Calculated properties

| Compound | Theory | Work of adhesion W<sub>adh</sub> for rigid separation [J m-2] | Monolayer–substrate separation [Å] | Contact work function [eV] | Vacuum level change (sheet-covered minus bare surface) [eV] |
|---|---|---|---|---|---|
| Fe (100)–1L-WSSe (Se side down) interface | r²SCAN+rVV10 | 0.949 | 2.506 | 3.838 | 0.815 |